With r2SCAN, we obtain for Pd6InPo2 (space group P4mm) a cell volume (Z = 1) of 177.2 Å³.

With r2SCAN, we obtain for Pu3SnH (space group Pm-3m) a unit cell volume (Z = 1) of 113.3 Å³.

Calculations on Bi2Te2S (space group C2/m) with r²SCAN+D3(BJ) yield a volume of the conventional unit cell of 318.1 Å³ and a number of atoms in the cell of 10.

Calculations on tetragonal TaZrYO$_{6}$ (space group #102) with r2SCAN yield a unit cell volume of 234.9 Å³, a number of atoms in the cell of 18 and a volume per atom of 13.05 Å³.

With r²SCAN+rVV10, we obtain for orthorhombic Si (silicon) (space group #55) a unit cell volume of 333.2 Å³, a number of atoms in the cell of 16 and a volume per atom of 20.82 Å³.

With PBEsol, we obtain for SnZrCl6 (space group R-3) a unit cell volume (hexagonal axes) of 655.5 Å³ and a number of atoms in the cell of 24.

Calculations on hexagonal ReBaO$_{3}$ (space group #194) with PET-OMat-S (machine-learned potential) yield a cell volume V (Z = 2) of 154.3 Å³.

With SevenNet-0 (machine-learned potential), we obtain for orthorhombic Co$_{2}$LaSbAs (space group #42) a volume of the conventional unit cell (Z = 4) of 382.8 Å³ and a volume per atom of 19.14 Å³.

Calculations on trigonal Hf$_{2}$Se (dihafnium selenide) (space group #164) with r²SCAN+rVV10 yield a volume of the conventional unit cell (Z = 1) of 62.22 Å³ and a volume per atom of 20.74 Å³.

Calculations on rhombohedral Mo$_{2}$Ta$_{2}$Nb$_{3}$ (space group #166) with r2SCAN yield a volume of the unit cell (hexagonal axes, 21 atoms) of 361.7 Å³ and a volume per atom of 17.22 Å³.

Calculations on monoclinic Sc$_{4}$SbTe$_{4}$ (space group #12) with PBEsol yield a unit cell volume (Z = 2) of 478.3 Å³.

With r2SCAN, we obtain for hexagonal ScLuAs$_{2}$ (space group #186) a conventional cell volume of 176.2 Å³ and a number of formula units Z of 2.

With LDA, we obtain for cubic Cu$_{4}$RuTi (space group #216) a conventional cell volume of 287.0 Å³, a number of formula units Z of 4 and a volume per atom of 11.96 Å³.

With PBE, we obtain for orthorhombic ScRb$_{2}$Br$_{3}$Cl$_{2}$ (space group #42) a cell volume V of 1320 Å³ and a number of atoms in the cell of 32.

With r²SCAN+rVV10, we obtain for trigonal TaZr$_{2}$SiC$_{4}$ (space group #156) a unit cell volume of 113.8 Å³ and a number of atoms in the cell of 8.

Calculations on tetragonal Tl$_{6}$SI$_{4}$ (space group #128) with PBE+D3 yield a cell volume (Z = 2) of 811.1 Å³.

Calculations on cubic Cs$_{2}$Ge$_{2}$Se$_{5}$ (space group #215) with r²SCAN+rVV10 yield a cell volume V (Z = 2) of 724.3 Å³.

With PBEsol, we obtain for Rb<sub>2</sub>K<sub>2</sub>ZnP<sub>2</sub> (space group #166) a volume of the unit cell (hexagonal axes, Z = 3) of 738.9 Å³.

Calculations on tetragonal TiSnPb$_{2}$O$_{6}$ (space group #99) with PBE yield a conventional cell volume of 147.2 Å³ and a number of formula units Z of 1.

With r2SCAN, we obtain for tetragonal Al$_{2}$Ni$_{9}$V (space group #123) a conventional cell volume of 130.7 Å³ and a number of formula units Z of 1.

With r2SCAN, we obtain for orthorhombic Ga$_{4}$Na$_{9}$ (space group #63) a unit cell volume (Z = 4) of 1344 Å³.

Calculations on SbP3 (space group R3) with MACE-MPA-0 (machine-learned potential) yield a unit-cell volume (hexagonal axes) of 272.3 Å³, a number of atoms in the cell of 12 and a volume per atom of 22.70 Å³.

With r2SCAN, we obtain for rhombohedral MnCoO$_{3}$ (space group #148) a volume of the conventional unit cell (hexagonal axes, 30 atoms) of 284.1 Å³ and a volume per atom of 9.470 Å³.

Calculations on monoclinic ZnFe$_{10}$MgO$_{16}$ (space group #8) with PBE+U yield a cell volume V of 628.9 Å³ and a number of atoms in the cell of 56.

Calculations on monoclinic NbLaRa$_{2}$O$_{6}$ (space group #12) with r²SCANh yield a cell volume V (20 atoms) of 333.0 Å³.

Calculations on Cr3SeCl7 (space group P3m1) with r²SCAN+rVV10 yield a unit cell volume of 242.2 Å³ and a number of atoms in the cell of 11.

With r2SCAN, we obtain for orthorhombic HgHf$_{3}$C (space group #63) a unit cell volume (20 atoms) of 358.8 Å³.

Calculations on triclinic CuScYS$_{2}$Te$_{2}$O$_{14}$ (space group #1) with PBEsol yield a cell volume V (Z = 1) of 263.6 Å³.

With optB88-vdW, we obtain for trigonal AlGaAs$_{2}$ (space group #164) a volume of the unit cell (4 atoms) of 80.49 Å³ and a volume per atom of 20.12 Å³.

Calculations on 1T-germanium ditelluride with r²SCAN+D4 yield a volume of the conventional unit cell (Z = 1) of 85.68 Å³.

Calculations on tetragonal PbZrBa$_{2}$O$_{6}$ (space group #87) with r²SCAN+rVV10 yield a cell volume (20 atoms) of 302.4 Å³.

Calculations on orthorhombic Ba$_{2}$Sb$_{2}$O$_{7}$ (space group #74) with SevenNet-l3i5 (machine-learned potential) yield a conventional cell volume (44 atoms) of 677.6 Å³.